At the r2SCAN and r2SCAN+rVV10 level, Zn2HgSe3 (Cc, No. 9) (remark: signs depend on the cell's orientation) shows an ions' part of the Pockels coefficient (r33) of -3.54 pm/V, an ions' part of the Pockels coefficient (r21) of -2.06 pm/V, an ions' part of the Pockels coefficient (r62) of -1.28 pm/V, an ions' part of the Pockels coefficient (r23) of 2.06 pm/V, an ions' part of the Pockels coefficient (r11) of 0.82 pm/V and an ions' part of the Pockels coefficient (r51) of 1.24 pm/V. At the r2SCAN level, Bi2Rh2NbY (Pmn2_1, No. 31) (remark: signs depend on the cell's orientation) shows an ions' part of the Pockels coefficient (r51) of 1.21 pm/V, an ions' part of the Pockels coefficient (r13) of 1.25 pm/V, an ions' part of the Pockels coefficient (r42) of -0.87 pm/V, an ions' part of the Pockels coefficient (r23) of -0.96 pm/V and an ions' part of the Pockels coefficient (r33) of -0.03 pm/V. At the r2SCAN and r2SCAN+rVV10 level, 4H-SnSe2 (P6_3mc, No. 186) (remark: signs depend on the cell's orientation) shows an ions' part of the Pockels coefficient (r51) of 0.14 pm/V, an ions' part of the Pockels coefficient (r13) of 0.12 pm/V and an ions' part of the Pockels coefficient (r33) of 0.28 pm/V. According to r2SCAN and r2SCAN+rVV10, GaS (P-6m2, No. 187) (remark: signs depend on the cell's orientation) has an ions' part of the Pockels coefficient (r22) of -0.02 pm/V. According to r2SCAN, InCu2BSe4 (I-4, No. 82) (remark: signs depend on the cell's orientation) has an ions' part of the Pockels coefficient (r51) of 0.01 pm/V, an ions' part of the Pockels coefficient (r13) of -0.34 pm/V, an ions' part of the Pockels coefficient (r41) of 1.02 pm/V and an ions' part of the Pockels coefficient (r63) of -0.09 pm/V. At the r2SCAN level, ZrPbO4 (I4_1md, No. 109) (remark: signs depend on the cell's orientation) shows an ions' part of the Pockels coefficient (r13) of 1.91 pm/V, an ions' part of the Pockels coefficient (r51) of -1.40 pm/V and an ions' part of the Pockels coefficient (r33) of -0.08 pm/V. According to r2SCAN and r2SCAN+rVV10, BiMg2BaSb (P3m1, No. 156) (remark: signs depend on the cell's orientation) has an ions' part of the Pockels coefficient (r33) of 0.06 pm/V, an ions' part of the Pockels coefficient (r13) of -0.54 pm/V, an ions' part of the Pockels coefficient (r22) of -0.03 pm/V and an ions' part of the Pockels coefficient (r51) of 0.01 pm/V. At the r2SCAN level, Cu2Sr2SeSF2 (P4mm, No. 99) (remark: signs depend on the cell's orientation) shows an ions' part of the Pockels coefficient (r51) of 0.80 pm/V, an ions' part of the Pockels coefficient (r33) of 0.42 pm/V and an ions' part of the Pockels coefficient (r13) of -0.23 pm/V. At the r2SCAN and r2SCAN+rVV10 level, YAsS3 (Ama2) (remark: signs depend on the cell's orientation) shows an ions' part of the Pockels coefficient (r42) of 6.02 pm/V, an ions' part of the Pockels coefficient (r23) of 5.93 pm/V, an ions' part of the Pockels coefficient (r33) of 5.49 pm/V, an ions' part of the Pockels coefficient (r51) of -0.15 pm/V and an ions' part of the Pockels coefficient (r13) of -0.29 pm/V. According to r2SCAN, Ba3ZnTiWO9 (P63mc) (remark: signs depend on the cell's orientation) has an ions' part of the Pockels coefficient (r33) of 1.55 pm/V, an ions' part of the Pockels coefficient (r51) of -0.20 pm/V and an ions' part of the Pockels coefficient (r13) of 0.09 pm/V. At the r2SCAN level, ZnLa6Ge2S14 (P3, No. 143) (remark: signs depend on the cell's orientation) shows an ions' part of the Pockels coefficient (r13) of -1.39 pm/V, an ions' part of the Pockels coefficient (r51) of -0.08 pm/V, an ions' part of the Pockels coefficient (r22) of -0.08 pm/V, an ions' part of the Pockels coefficient (r33) of 0.70 pm/V, an ions' part of the Pockels coefficient (r41) of 0.16 pm/V and an ions' part of the Pockels coefficient (r11) of -0.07 pm/V. According to r2SCAN, SnCu4P10 (R3m, No. 160) (remark: signs depend on the cell's orientation) has an ions' part of the Pockels coefficient (r13) of -1.19 pm/V, an ions' part of the Pockels coefficient (r22) of 0.56 pm/V, an ions' part of the Pockels coefficient (r51) of -0.51 pm/V and an ions' part of the Pockels coefficient (r33) of 0.48 pm/V. According to r2SCAN, BaPdI4O12 (P1, No. 1) (remark: signs depend on the cell's orientation) has an ions' part of the Pockels coefficient (r33) of 6.24 pm/V, an ions' part of the Pockels coefficient (r32) of -2.84 pm/V, an ions' part of the Pockels coefficient (r11) of -2.11 pm/V, an ions' part of the Pockels coefficient (r43) of -2.03 pm/V, an ions' part of the Pockels coefficient (r21) of -2.28 pm/V and an ions' part of the Pockels coefficient (r53) of -1.73 pm/V. At the r2SCAN level, ordered Ba0.75Sr0.25MgF4 (Cm, No. 8) (remark: signs depend on the cell's orientation) shows an ions' part of the Pockels coefficient (r31) of -1.79 pm/V, an ions' part of the Pockels coefficient (r13) of 0.67 pm/V, an ions' part of the Pockels coefficient (r23) of 0.68 pm/V, an ions' part of the Pockels coefficient (r62) of 0.30 pm/V, an ions' part of the Pockels coefficient (r33) of -0.39 pm/V and an ions' part of the Pockels coefficient (r11) of 0.36 pm/V. According to r2SCAN, ordered Mg0.5Zn0.5S (I-42d, No. 122) (remark: signs depend on the cell's orientation) has an ions' part of the Pockels coefficient (r41) of -0.01 pm/V and an ions' part of the Pockels coefficient (r63) of 0.06 pm/V. According to r2SCAN, MoNa3O3N (Pmn2_1, No. 31) (remark: signs depend on the cell's orientation) has an ions' part of the Pockels coefficient (r33) of -0.98 pm/V, an ions' part of the Pockels coefficient (r23) of 0.19 pm/V, an ions' part of the Pockels coefficient (r42) of 0.20 pm/V, an ions' part of the Pockels coefficient (r13) of 0.29 pm/V and an ions' part of the Pockels coefficient (r51) of 0.26 pm/V. According to r2SCAN, AlLaCaO4 (I4mm, No. 107) (remark: signs depend on the cell's orientation) has an ions' part of the Pockels coefficient (r33) of -2.04 pm/V, an ions' part of the Pockels coefficient (r51) of 0.55 pm/V and an ions' part of the Pockels coefficient (r13) of -0.35 pm/V. At the r2SCAN and r2SCAN+rVV10 level, Au3TaTe4 (P-43m) (remark: signs depend on the cell's orientation) shows an ions' part of the Pockels coefficient (r41) of -0.77 pm/V. At the r2SCAN level, layered perovskite Ti2La2O7 (P2_1, No. 4) (remark: signs depend on the cell's orientation) shows an ions' part of the Pockels coefficient (r22) of -19.6 pm/V, an ions' part of the Pockels coefficient (r61) of -14.1 pm/V, an ions' part of the Pockels coefficient (r12) of -5.39 pm/V, an ions' part of the Pockels coefficient (r32) of -2.28 pm/V, an ions' part of the Pockels coefficient (r52) of -0.66 pm/V and an ions' part of the Pockels coefficient (r63) of -0.61 pm/V. According to r2SCAN, WCaSr2N4 (Pmn2_1, No. 31) (remark: signs depend on the cell's orientation) has an ions' part of the Pockels coefficient (r33) of 2.25 pm/V, an ions' part of the Pockels coefficient (r13) of -0.94 pm/V, an ions' part of the Pockels coefficient (r23) of -0.95 pm/V, an ions' part of the Pockels coefficient (r51) of -0.38 pm/V and an ions' part of the Pockels coefficient (r42) of -0.13 pm/V. According to r2SCAN, Zn3CaO4 (Cm, No. 8) (remark: signs depend on the cell's orientation) has an ions' part of the Pockels coefficient (r13) of 0.04 pm/V, an ions' part of the Pockels coefficient (r51) of 0.09 pm/V, an ions' part of the Pockels coefficient (r33) of -0.13 pm/V, an ions' part of the Pockels coefficient (r23) of -0.49 pm/V, an ions' part of the Pockels coefficient (r62) of 0.20 pm/V and an ions' part of the Pockels coefficient (r21) of -0.03 pm/V. According to r2SCAN and r2SCAN+rVV10, BiSr4SbO (I4mm, No. 107) (remark: signs depend on the cell's orientation) has an ions' part of the Pockels coefficient (r13) of 1.52 pm/V, an ions' part of the Pockels coefficient (r51) of 0.87 pm/V and an ions' part of the Pockels coefficient (r33) of -0.34 pm/V. At the r2SCAN level, Tb4Na5Si4O16F (I-4, No. 82) (remark: signs depend on the cell's orientation) shows an ions' part of the Pockels coefficient (r63) of 0.24 pm/V, an ions' part of the Pockels coefficient (r41) of 0.21 pm/V and an ions' part of the Pockels coefficient (r51) of -0.04 pm/V. At the r2SCAN and r2SCAN+rVV10 level, TeSe2 (C2, No. 5) (remark: signs depend on the cell's orientation) shows an ions' part of the Pockels coefficient (r22) of -10.8 pm/V, an ions' part of the Pockels coefficient (r61) of 1.36 pm/V, an ions' part of the Pockels coefficient (r12) of -0.51 pm/V, an ions' part of the Pockels coefficient (r63) of 2.77 pm/V, an ions' part of the Pockels coefficient (r32) of -1.99 pm/V and an ions' part of the Pockels coefficient (r43) of -1.68 pm/V.